A sheet of HfZrS3Se in C2/m (5 layers) was studied in MACE-MPA-0+D3(BJ) (machine-learned potential), where its cleavage energy equals 0.45 J/m2. A two-dimensional structure of Rh1 Sb1 Se4 in C2/m (1 layer) was studied in r2SCAN+D3(BJ), where its cleavage energy equals 0.38 J/m2. A two-dimensional structure of Pt2 Se6 Sn1 in P$\bar{3}$1m (2 layers) was studied in r2SCAN+D3(BJ), where its cleavage energy equals 0.32 J/m2. A two-dimensional structure of ordered GaSe$_{0.25}$S$_{0.75}$ in C2/m (2 layers) was studied in HSE06+D3, where its cleavage energy equals 0.21 J/m2.